With DFT (r2SCAN), we obtain for AuGaMg2 (Fm-3m) an ε1 at 633 nm of -29 and an imaginary dielectric function ε2(633 nm) of 7.4.
Calculations on YRhCuAu (Pmmm) with DFT (r2SCAN) yield an ε1 at 633 nm of 2.3 and an imaginary dielectric function ε2(633 nm) of 29.
Calculations on GeLi2Pd3 (P-3m1) with DFT (r2SCAN) yield an ε1 at 633 nm of -8.4 and an imaginary dielectric function ε2(633 nm) of 12.
Calculations on Au4Ba2Ge3Zn (P-4m2) with DFT (r2SCAN) yield an ε1 at 633 nm of -0.69 and an imaginary dielectric function ε2(633 nm) of 18.
Calculations on BaMg2PtZn (I4mm) with DFT (r2SCAN) yield an ε1 at 633 nm of -11 and an imaginary dielectric function ε2(633 nm) of 10.
Calculations on CoPdAs4 (P2/m) with DFT (r2SCAN) yield an ε1 at 633 nm of 16 and an imaginary dielectric function ε2(633 nm) of 24.
Calculations on copper(II) sulfide (F-43m) with DFT (r2SCAN) yield an ε1 at 633 nm of -5.6 and an imaginary dielectric function ε2(633 nm) of 1.1.
Calculations on Ga2Pt9Zn (P4/mmm) with DFT (r2SCAN) yield an ε1 at 633 nm of 13 and an imaginary dielectric function ε2(633 nm) of 35.
With DFT (r2SCAN), we obtain for BCa2GePd6 (R-3m) an ε1 at 633 nm of 0.43 and an imaginary dielectric function ε2(633 nm) of 20.
Calculations on Pd6SnTe2 (I4mm) with DFT (r2SCAN) yield an ε1 at 633 nm of -9.8 and an imaginary dielectric function ε2(633 nm) of 20.
With DFT (r2SCAN), we obtain for Ga2Y3Zn (P-3m1) an ε1 at 633 nm of 1.0 and an imaginary dielectric function ε2(633 nm) of 28.
Calculations on Mo12P7 (P-6) with DFT (r2SCAN) yield an ε1 at 633 nm of 0.55 and an imaginary dielectric function ε2(633 nm) of 29.
With DFT (r2SCAN), we obtain for Heusler NbNi2Sn an ε1 at 633 nm of 14 and an imaginary dielectric function ε2(633 nm) of 14.
With DFT (r2SCAN), we obtain for RhSn2Y2 (C2/m) an ε1 at 633 nm of 3.8 and an imaginary dielectric function ε2(633 nm) of 16.
Calculations on CoNiSnZn (F-43m) with DFT (r2SCAN) yield an ε1 at 633 nm of 3.4 and an imaginary dielectric function ε2(633 nm) of 13.
Calculations on ScZrPd2 (Cmcm) with DFT (r2SCAN) yield an ε1 at 633 nm of -5.9 and an imaginary dielectric function ε2(633 nm) of 13.
With r2SCAN+rVV10, we obtain for IrLa4Se3 (Cmmm) an ε1 at 633 nm of 4.9 and an imaginary dielectric function ε2(633 nm) of 3.8.
Calculations on Cu6In6Y (Immm) with DFT (r2SCAN) yield an ε1 at 633 nm of 1.3 and an imaginary dielectric function ε2(633 nm) of 28.
Calculations on Al2PtYZn (I4mm) with DFT (r2SCAN) yield an ε1 at 633 nm of -6.6 and an imaginary dielectric function ε2(633 nm) of 14.
With DFT (r2SCAN), we obtain for Al2Si4Sr3 (C2/m) an ε1 at 633 nm of 3.1 and an imaginary dielectric function ε2(633 nm) of 6.1.
With DFT (r2SCAN), we obtain for AuCIrY2 (P4/mmm) an ε1 at 633 nm of 0.39 and an imaginary dielectric function ε2(633 nm) of 16.
Calculations on CrTiV2 (P4/mmm) with DFT (r2SCAN) yield an ε1 at 633 nm of 8.9 and an imaginary dielectric function ε2(633 nm) of 20.
With DFT (r2SCAN), we obtain for Ni4YZn (Cmmm) an ε1 at 633 nm of -6.7 and an imaginary dielectric function ε2(633 nm) of 21.
With DFT (r2SCAN), we obtain for Mg4Rh2GeSi (P-6m2) an ε1 at 633 nm of 0.55 and an imaginary dielectric function ε2(633 nm) of 16.
With DFT (r2SCAN), we obtain for CeOsSi3 (I4mm) an ε1 at 633 nm of 2.5 and an imaginary dielectric function ε2(633 nm) of 21.
Calculations on Au2SnZn4 (P4_2/mnm) with DFT (r2SCAN) yield an ε1 at 633 nm of -26 and an imaginary dielectric function ε2(633 nm) of 24.
With DFT (r2SCAN), we obtain for Al5Ni4Zn (P4/mmm) an ε1 at 633 nm of -11 and an imaginary dielectric function ε2(633 nm) of 15.
With DFT (r2SCAN), we obtain for HfZr3 (P6_3/mmc) an ε1 at 633 nm of -2.4 and an imaginary dielectric function ε2(633 nm) of 30.
With DFT (r2SCAN), we obtain for HfNiSi3 (Cmmm) an ε1 at 633 nm of 4.2 and an imaginary dielectric function ε2(633 nm) of 21.
With DFT (r2SCAN), we obtain for La2Zn5Al (Cmcm) an ε1 at 633 nm of -2.3 and an imaginary dielectric function ε2(633 nm) of 20.
Calculations on La2RhSi2 (C2/m) with DFT (r2SCAN) yield an ε1 at 633 nm of 0.69 and an imaginary dielectric function ε2(633 nm) of 16.
Calculations on Y6NiSe5 (C2/m) with DFT (r2SCAN) yield an ε1 at 633 nm of 1.7 and an imaginary dielectric function ε2(633 nm) of 5.6.